First-principles data

Mo3La2O12 [C2/c], temperature: 900, carriers: electrons, doping: 19 by AMSET, without screening, in r²SCAN+U with spin-orbit coupling -> AMSET electron drift mobility at T = 900 K 0.0 cm² V⁻¹ s⁻¹, S (AMSET, ne = 10¹⁹ cm⁻³, T = 900 K) -607 μV K⁻¹, n-type PF_max at 900 K calculated with AMSET 0.5 μW/(cm K²)
SrCdAsI [R-3m], on the lattice of SrZnAsI by r²SCAN+D3(BJ) -> lowest zone-center optical phonon frequency (negative if imaginary) 32.90 cm-1
AlTi4CO2 [P6_3/mmc] by r²SCAN -> electronic density of states at the Fermi level N(EF) 0.54 per eV per atom
Sr2CaBN3 [P4/mmm] by HSE06 with spin–orbit coupling -> S_undoped(900 K) with DOS scattering -911 μV K⁻¹
Al8CoY2 [P4/mmm] by r²SCAN -> mean atoms-in-molecules (AIM) basin volume for Y 15.3 Å^3, mean atoms-in-molecules (AIM) basin volume for Co 30.2 Å^3, mean atoms-in-molecules (AIM) basin volume for Al 16.9 Å^3
In2CrF6 [P-1] by r²SCAN+U -> computed smallest direct band-gap energy Eg,dir 1.39 eV
Tb2OSeF2 [P6_3/m], at 600 K by r²SCAN -> frequency below which phonons contribute 50% of κL in 100 nm grains 61 cm-1, frequency below which phonons contribute 90% of κL in 100 nm grains 148 cm-1
MnAl [I41/amd] by r²SCAN -> formation energy from the elements -0.3 eV per atom [measured: MnAl (phase not stated): formation enthalpy = -43.4 kJ/mol]